Q: What does r2SCAN+SOC give for IrPdSi₂ (#26)?
A: The cell volume V (Z = 2) is 116.0 Å³ and the volume per atom is 14.51 Å³.

Q: What does PBEsol give for HfMoGe (#62)?
A: The unit-cell volume (12 atoms) is 201.5 Å³.

Q: What does r2SCAN+rVV10 give for CoVCl₄ (#63)?
A: The unit-cell volume (Z = 4) is 512.2 Å³.

Task: estimate the PBEsol result for Ni₄In₂Sn₅Bi (#111).
Answer: volume of the conventional unit cell 241.6 Å³ and number of formula units Z 1

Q: What does r2SCAN give for RbNbCl6 (C2/m)?
A: The unit cell volume is 465.4 Å³, the number of atoms in the cell is 16 and the volume per atom is 29.09 Å³.

Q: What does CAM-B3LYP give for In₄GeSb₂S (#121)?
A: The unit-cell volume is 501.5 Å³ and the number of atoms in the cell is 16.

Q: What does r2SCAN give for Sr2RuAuZn6 (C2/m)?
A: The conventional cell volume (20 atoms) is 443.6 Å³.

Q: What does HSE06 give for Cu₂HfSe₃ (#12)?
A: The cell volume V is 510.4 Å³ and the number of atoms in the cell is 24.

Q: What does LDA give for BeSnAs2 (R3m)?
A: The cell volume (hexagonal axes, 12 atoms) is 259.4 Å³ and the volume per atom is 21.62 Å³.

Task: estimate the r2SCAN result for SnWO4 (P21/c).
Answer: unit cell volume (24 atoms) 350.9 Å³

Q: What does PBEsol give for BaSr2Al2SnO9 (P-3m1)?
A: The unit cell volume (15 atoms) is 180.2 Å³.

Q: What does r2SCAN give for Mg₂Lu₃In (#164)?
A: The volume of the unit cell (Z = 1) is 150.2 Å³.

Task: estimate the r2SCAN result for Ba8LaYO10 (P4).
Answer: conventional cell volume 398.7 Å³ and number of formula units Z 1

Task: estimate the MACE-MPA-0 (machine-learned potential) result for Hf₆Rh₈NiPt (#139).
Answer: unit cell volume 522.4 Å³, number of formula units Z 2 and volume per atom 16.32 Å³

Task: estimate the r2SCAN result for Cu₄P₂BrCl (#82).
Answer: unit cell volume 307.7 Å³ and number of atoms in the cell 16

Q: What does r2SCAN+rVV10 give for KCuF₄ (#15)?
A: The unit cell volume (Z = 4) is 317.0 Å³ and the volume per atom is 13.21 Å³.